[rev-vdW-DF2] AlB3N4 (#215): unit-cell volume = 56.44 Å³, number of formula units Z = 1